{"compound": "Pb2Cd2Rb3Cs", "space_group": "Pm, no. 6", "method": "HSE06", "avg. distance from Cs to its 15 NNs [angstrom]": 4.291, "avg. distance from Rb to its 15 NNs [angstrom]": 4.291}